Simulation summary

compound & functional & reflectivity for light of wavelength 450 nm [%] & reflectivity for light of wavelength 550 nm [%] & reflectivity for light of wavelength 633 nm [%] & reflectivity for light of wavelength 650 nm [%] \\
\hline
cubic Laves phase NpFe₂ & DFT (r2SCAN) & 55 & 63 & 60 & 60 \\